melt-quenched amorphous Ge35Sb26Se39 was studied in r²SCAN+rVV10 (remark: a learned potential made the glass), where its mean Born charge (Ge) equals 1.57 e, its mean Born charge (Sb) equals 1.23 e and its mean Born charge (Se) equals -2.18 e. Within HSE06, SnP2O3Cl8 (space group P-1) is found to have a calculated least direct gap of 4.78 eV, a calculated band gap with spin-orbit coupling of 4.74 eV and a calculated least direct gap with spin-orbit coupling of 4.77 eV. Within r2SCAN, PdRuF6(10-10) surface (space group R-3) (film thickness 4.3 Å) is found to have a work function of 7.4 eV. Within HSE06+D3, cubic thorium(IV) oxide is found to have a lattice constant a of 5.543 Å. In the lab, it shows a = 5.6 Å. Dy2MgTiO6(111) surface (space group P21/c) was studied in r2SCAN, where its surface energy equals 1.4 J/m². Within r²SCAN+U, Ag3MnF7 (space group Cm) is found to have a hole mass (at 8° from a) of 1.7 m_e, a hole mass (at 8° from the normal to the ab plane) of 17 m_e and a hole mass (along b) of 44 m_e. Within r2SCAN, AgZnIn4 (space group P4/mmm) is found to have a states at the Fermi level of 0.36 per eV per atom. Within r2SCAN, CaPd3Sb (space group Imma) is found to have a resistivity times mean free path along worst axis of 38.1 ×10⁻¹⁶ Ω m². silver gallium ditelluride (space group I-42d) was studied in r²SCAN + SOC, where its r2SCAN gap with the coupling equals 0.62 eV. Measurements on it find a band gap of 1.32 eV (chalcopyrite, 298 K, direct). Within vdW-DF-cx, HgPbSe2 (space group P-4m2) is found to have a volume of 34 Å³ per atom. Al2SiTe (space group I-42d) was studied in MPB, on r²SCAN with the gap of HSE06, where its least pitch of two waveguides at 1310 nm equals 988 nm. CoRuGaSi (space group F-43m) was studied in r2SCAN, where its electrons per atom (filled shells, Ga 4p) equals 2.2, its band centre from the Fermi level (filled shells, Ga 4p) equals -5.29 eV, its electrons per atom (filled shells, Si 3p) equals 2.7 and its band centre from the Fermi level (filled shells, Si 3p) equals -5.35 eV. Ruddlesden–Popper Ca3Mn2O7 (space group Cmc21) was studied in r²SCAN+U, where its distance to the next valence band of its spin equals 0.00 eV. Within PBEsol, Ga4SnBi2Se (space group I-42m) (cell parameters taken from Ga4SnSb2Se) is found to have a lowest optical phonon at the zone centre (negative if imaginary) of 28.32 cm⁻¹. Within HSE06, TiTa2Mo6 (space group P-31m) is found to have a density of states within about 0.4 eV of the Fermi level of 0.551 states/eV per atom. AcBiAl2O6 (space group R3) was studied in HSE06, where its volume equals 11 Å³ per atom. Tungsten dissolved at low concentration in YHf3N4 (space group P63/mmc) was studied in r2SCAN, where its heat of solution of W equals 2.13 eV, its heat of solution of W at saturation equals 2.13 eV and its change of volume by one atom of W equals -2.3 Å³. La4BiSbS2 (space group P2/m) was studied in r²SCAN+rVV10, where its calculated band gap with spin-orbit coupling equals 0.00 eV. selenium disulphide(100) surface (space group P1) (terminated by S over S and S, from the bulk band edges) was studied in r²SCAN+rVV10, where its surface ionization energy equals 5.8 eV. Within r²SCAN+rVV10, Fm-3m Al(111) on P63mc CdSe(11-20) is found to have a shortest distance across of 2.51 Å and an interface dipole of -0.442 eV. HfPd8Zn2 (space group C2/m) was studied in r2SCAN, where its resistivity times mean free path along worst axis equals 21.4 ×10⁻¹⁶ Ω m². YHOSe(100) surface (space group P21/m) (film thickness 5.1 Å) was studied in HISS, where its calculated smallest direct gap equals 4.116 eV. Within HSE06, a F atom occupying a S lattice site in Cu2HgGeSe2S2 (space group C2) is found to have a transition level above valence band (+1/0) of 0.76 eV and a transition level below conduction band (+1/0) of 0.00 eV. Within r2SCAN, Ba12SrPd7 (space group R-3) is found to have a field gradient Vzz (Sr) of 0.66 ×10²¹ V/m², a field gradient's asymmetry (Sr) of 0.00, a quadrupole coupling size (Sr) of 4.85 MHz and a highest NQR line (Sr) of 0.808 MHz. VB2F8 (space group C2/m) was studied in r²SCAN+D3(BJ), where its lattice constant a equals 9.452 Å, its lattice constant b equals 5.882 Å, its lattice constant c equals 4.794 Å and its β of the conventional cell equals 101.8 °. Ti migration by the vacancy mechanism in GaAs (zinc-blende, on Ga's site, paired with a vacancy of Ga, charge -2) was studied in RPA+ on HSE06's orbitals (remark: this method missed its lab check), where its migration barrier (in all three dimensions) equals 1.89 eV. Within r2SCAN, Sn substituting for Cu in CuAlTe2 (space group I-42d) (1 in 10) is found to have a lattice constant a of 6.113 Å, a lattice constant c of 12.11 Å, a mean distance from the doped site to its 4 nearest neighbours of 3.042 Å and a change in volume per atom of 3.269 %. Within r2SCAN, La2Y3Ga4 (space group P21/c) is found to have a states at the Fermi level per eV per atom of its element (La 5d) of 0.68, a states at the Fermi level per eV per atom of its element (La 4f) of 0.078, a states at the Fermi level per eV per atom of its element (Y 4d) of 0.61, a states at the Fermi level per eV per atom of its element (Ga 4s) of 0.014 and a states at the Fermi level per eV per atom of its element (Ga 4p) of 0.61. Within r2SCAN, Zr2P (space group Pnma) is found to have an interband ε2 (3 eV) of 13 and an interband ε2 (5 eV) of 10. Within r2SCAN, Ir4GeSi (space group P4/mmm) is found to have a lowest optical phonon at the zone centre (negative if imaginary) of 101.6 cm⁻¹. Within r²SCAN+rVV10, Rb3Ce2AcS6 (space group C2/m) is found to have a mean Bader basin volume (Rb) of 28.6 Å³, a mean Bader basin volume (Ce) of 20.9 Å³, a mean Bader basin volume (Ac) of 25.1 Å³ and a mean Bader basin volume (S) of 35.7 Å³. CaAgSb2 (space group P4/nmm) was studied in r²SCAN+rVV10, where its resistivity times mean free path along worst axis equals 22.0 ×10⁻¹⁶ Ω m².